We ran r²SCAN on Be2PCl (I-42d) and found that its total magnetization is 0.00 μB per formula unit.

We ran r²SCAN on Cr4ZnGaC2 (P-6m2) and found that its total spin moment is 0.5 μB per formula unit.

We ran r²SCAN on Zr2ZnAs (Amm2) and found that its net magnetic moment is 0.00 μB/formula unit.

When LaZrZn2 (P4/mmm) is calculated with r²SCAN, the magnetic moment is 0.00 μB per formula unit.

We ran GGA-PBEsol on Mo2Re2S3Te5 (P3m1) and found that its magnetic moment is 0.00 μB per formula unit.

When HfZr2C2 (P-3m1) is calculated with r²SCAN, the magnetic moment per formula unit is 0.00 μB.

When C20H14MnS10 (P-1) is calculated with rVV10 (remark: another spin order may be lower), the total magnetic moment is 3.02 μB/formula unit.

We ran r²SCAN+D3(BJ) on cubic CuZrF6 (Fm-3m) and found that its magnetic moment is 1.00 μB/formula unit.

We ran r²SCAN+D4 on GePSeS2 (P2_1/c) and found that its net moment per formula unit is 0.00 μB.

When Cs2LiPuCl6 (Fm-3m) is calculated with r²SCAN+U, the magnetic moment is 5.0 μB per formula unit.

When Sm2PaPO4 (R-3m) is calculated with r²SCAN (remark: 4f moments left out), the magnetic moment is 0.00 μB per formula unit.

When ThVH4 (I4_1/amd) is calculated with r²SCAN, the total spin moment is 2.02 μB per formula unit.

When B2 NiMn (Pm-3m) is calculated with revPBE, the net magnetic moment is 4.40 μB/formula unit.

We ran rSCAN on FePtPd2 (Fm-3m) (remark: another spin order may be lower) and found that its net moment is 4.13 μB/formula unit.

When TiCr2CN2 (P3m1) is calculated with r²SCAN+rVV10 (remark: another spin order may be lower), the net moment per formula unit is 0.67 μB.

We ran r²SCAN+rVV10 on 2H-BaMnO3 (P6_3/mmc) and found that its magnetic moment is 0.00 μB/formula unit.

We ran GGA-PBE on CrTiN2 (P4/mmm) (remark: other calculations of this phase find no net moment) and found that its magnetic moment is 2.48 μB per formula unit.

We ran r²SCAN on TaMn3Pd12 (P4/mmm) and found that its magnetic moment per formula unit is 14.20 μB.

We ran r²SCAN+rVV10 on BeGeSb2 (I-42d) and found that its total spin moment is 0.00 μB per formula unit.

When MnCo2B2 (P-3m1) is calculated with r²SCAN, the total magnetic moment per formula unit is 5.43 μB.

When Ni3Pt4 (R3) is calculated with GGA-PBEsol, the net magnetic moment is 3.29 μB/formula unit.

When CaNi3As2 (C2/m) is calculated with r²SCAN, the total magnetization is 0.00 μB per formula unit.

We ran optB86b-vdW on (PO2I2)(P2I5) (P1) and found that its magnetic moment is 0.00 μB/formula unit.

We ran r²SCAN+U on V2O3F3 (P1) and found that its total magnetization per formula unit is 0.00 Bohr magnetons.

We ran r²SCAN+rVV10 on Zr4AlN2 (Cmcm) and found that its net moment per formula unit is 0.00 μB.

When FeCoNiIr (Pmmm) is calculated with r²SCAN, the magnetic moment per formula unit is 6.27 μB.

We ran r²SCAN on LiV6O15 (Cm) (remark: the magnetic order is undecided) and found that its total magnetization is 1.00 μB per formula unit.

We ran r²SCAN on Ti3CoNi2Ga3 (P-62c) and found that its magnetic moment per formula unit is 0.00 μB.

We ran r²SCAN on C40 TaSi2 (P6_222) and found that its net moment is 0.00 μB/formula unit.

We ran r²SCAN on NaTiON (Pbcm) and found that its total magnetic moment is 0.00 μB per formula unit.

We ran r²SCAN+rVV10 on CoC2PO4NH6 (P-1) and found that its total magnetic moment is 0.00 μB/formula unit.

When Sr2FeRuO6 (C2/m) is calculated with r²SCAN, the net magnetic moment is 0.00 μB per formula unit.